First-principles data

Within r²SCAN, HfNb₂C₃ (Immm, no. 71) is found to have a formation energy relative to the convex hull of 3 meV atom⁻¹, a cohesive energy of the solid of 7.81 eV atom⁻¹, an electronic density of states at the Fermi level N(E_F) of 0.29 per eV per atom, a Sommerfeld parameter γ from the bare DOS at E_F of 4.08 mJ/(mol K²), a crystallographic density D_x of 9.54 g cm⁻³ and a SOC-corrected formation energy of -0.797 eV atom⁻¹. Sc₆CoCu (I4/mmm, no. 139) was studied in r²SCAN, where its formation energy relative to the convex hull equals 59 meV atom⁻¹, its cohesive energy of the solid equals 4.19 eV atom⁻¹, its electronic density of states at the Fermi level N(E_F) equals 0.88 per eV per atom, its Sommerfeld parameter γ from the bare DOS at E_F equals 16.64 mJ/(mol K²) and its crystallographic density D_x equals 3.89 g cm⁻³. Y2WMnSi2C (Cm) was studied in r²SCAN, where its formation energy relative to the convex hull equals 27 meV atom⁻¹, its cohesive energy of the solid equals 5.80 eV atom⁻¹, its electronic density of states at the Fermi level N(E_F) equals 0.43 per eV per atom, its Sommerfeld parameter γ from the bare DOS at E_F equals 7.00 mJ/(mol K²), its crystallographic density D_x equals 6.79 g cm⁻³ and its SOC-corrected formation energy equals -0.598 eV atom⁻¹. HfNb₂Zn₆ (R-3m, no. 166) was studied in r²SCAN, where its formation energy relative to the convex hull equals 96 meV atom⁻¹, its cohesive energy of the solid equals 3.27 eV atom⁻¹, its electronic density of states at the Fermi level N(E_F) equals 0.35 per eV per atom, its Sommerfeld parameter γ from the bare DOS at E_F equals 7.47 mJ/(mol K²), its crystallographic density D_x equals 8.94 g cm⁻³ and its SOC-corrected formation energy equals -0.155 eV atom⁻¹. Within r²SCAN, UNi₄P₂ (P4₂/mnm, no. 136) is found to have a formation energy relative to the convex hull of 0.0 meV atom⁻¹, a cohesive energy of the solid of 5.14 eV atom⁻¹, an electronic density of states at the Fermi level N(E_F) of 0.73 per eV per atom, a Sommerfeld parameter γ from the bare DOS at E_F of 12.11 mJ/(mol K²), a crystallographic density D_x of 9.87 g cm⁻³ and a SOC-corrected formation energy of -0.744 eV atom⁻¹. Within r²SCAN, Zr6Co2Ga (Immm) is found to have a formation energy relative to the convex hull of 104 meV atom⁻¹, a cohesive energy of the solid of 5.37 eV atom⁻¹, an electronic density of states at the Fermi level N(E_F) of 0.80 per eV per atom, a Sommerfeld parameter γ from the bare DOS at E_F of 17.01 mJ/(mol K²) and a crystallographic density D_x of 6.94 g cm⁻³. In experiments on SrFeO3 (Pm-3m), the density is 5.488 g/cm³ (perovskite, from unit-cell volume). Within r2SCAN+U, cubic perovskite SrFeO₃ is found to have a formation energy relative to the convex hull of 0.0 meV atom⁻¹, an electronic density of states at the Fermi level N(E_F) of 0.11 per eV per atom, a Sommerfeld parameter γ from the bare DOS at E_F of 1.25 mJ/(mol K²) and a crystallographic density D_x of 5.57 g cm⁻³. Within r²SCAN, Ti₂CrIr₂PdAl₂ (P-4m2, no. 115) is found to have a formation energy relative to the convex hull of 8 meV atom⁻¹, a cohesive energy of the solid of 5.63 eV atom⁻¹, an electronic density of states at the Fermi level N(E_F) of 0.44 per eV per atom, a Sommerfeld parameter γ from the bare DOS at E_F of 8.32 mJ/(mol K²), a crystallographic density D_x of 10.13 g cm⁻³ and a SOC-corrected formation energy of -0.826 eV atom⁻¹. MnTi₄N₅ (I4/mmm, no. 139) was studied in r²SCAN, where its formation energy relative to the convex hull equals 14 meV atom⁻¹, its cohesive energy of the solid equals 6.25 eV atom⁻¹, its electronic density of states at the Fermi level N(E_F) equals 0.36 per eV per atom, its Sommerfeld parameter γ from the bare DOS at E_F equals 8.5 mJ/(mol K²) and its crystallographic density D_x equals 5.55 g cm⁻³. Within r²SCAN, NbCr₂B₂ (I4/mmm, no. 139) is found to have a formation energy relative to the convex hull of 133 meV atom⁻¹, a cohesive energy of the solid of 5.55 eV atom⁻¹, an electronic density of states at the Fermi level N(E_F) of 0.43 per eV per atom, a Sommerfeld parameter γ from the bare DOS at E_F of 5.10 mJ/(mol K²) and a crystallographic density D_x of 7.10 g cm⁻³. Within r²SCAN, Mg₂CuAu₄Sn (R-3m, no. 166) is found to have a formation energy relative to the convex hull of 68 meV atom⁻¹, a cohesive energy of the solid of 3.35 eV atom⁻¹, an electronic density of states at the Fermi level N(E_F) of 0.27 per eV per atom, a Sommerfeld parameter γ from the bare DOS at E_F of 5.04 mJ/(mol K²), a crystallographic density D_x of 12.05 g cm⁻³ and a SOC-corrected formation energy of -0.314 eV atom⁻¹. Within r²SCAN, NbV₆Mo₅ (Cmmm, no. 65) is found to have a formation energy relative to the convex hull of 28 meV atom⁻¹, a cohesive energy of the solid of 5.31 eV atom⁻¹, an electronic density of states at the Fermi level N(E_F) of 0.87 per eV per atom, a Sommerfeld parameter γ from the bare DOS at E_F of 24.6 mJ/(mol K²) and a crystallographic density D_x of 8.39 g cm⁻³. AgV₄S₈ (Pm, no. 6) was studied in r2SCAN+rVV10, where its formation energy relative to the convex hull equals 21 meV atom⁻¹, its cohesive energy of the solid equals 4.63 eV atom⁻¹, its electronic density of states at the Fermi level N(E_F) equals 0.16 per eV per atom, its Sommerfeld parameter γ from the bare DOS at E_F equals 4.9 mJ/(mol K²) and its crystallographic density D_x equals 4.09 g cm⁻³. Within r²SCAN, YSc₂ (R-3m, no. 166) is found to have a formation energy relative to the convex hull of 59 meV atom⁻¹, a cohesive energy of the solid of 4.00 eV atom⁻¹, an electronic density of states at the Fermi level N(E_F) of 0.81 per eV per atom, a Sommerfeld parameter γ from the bare DOS at E_F of 5.76 mJ/(mol K²) and a crystallographic density D_x of 3.59 g cm⁻³. Pu₃Cl₃F₅ (P-62m, no. 189) was studied in r²SCAN, where its formation energy relative to the convex hull equals 87 meV atom⁻¹, its cohesive energy of the solid equals 5.03 eV atom⁻¹, its electronic density of states at the Fermi level N(E_F) equals 0.84 per eV per atom, its Sommerfeld parameter γ from the bare DOS at E_F equals 21.9 mJ/(mol K²), its crystallographic density D_x equals 6.02 g cm⁻³ and its SOC-corrected formation energy equals -3.333 eV atom⁻¹. TiIr (Cmcm, no. 63) was studied in r²SCAN, where its formation energy relative to the convex hull equals 0.0 meV atom⁻¹, its cohesive energy of the solid equals 6.86 eV atom⁻¹, its electronic density of states at the Fermi level N(E_F) equals 0.73 per eV per atom, its Sommerfeld parameter γ from the bare DOS at E_F equals 3.46 mJ/(mol K²), its crystallographic density D_x equals 13.41 g cm⁻³ and its SOC-corrected formation energy equals -0.947 eV atom⁻¹.